Simulation summary

Be7B (space group Fm-3m) | PBEsol | cell volume V: 242.6 Å³ | number of atoms in the cell: 32 | volume per atom: 7.580 Å³